1. Ga3AlB2N6 (Cm): DFT (LDA) unit cell volume 300.5 Å³, number of atoms in the cell 24
2. Co4HfZrNi4 (Cmmm): DFT-PBEsol unit cell volume 257.9 Å³, number of formula units Z 2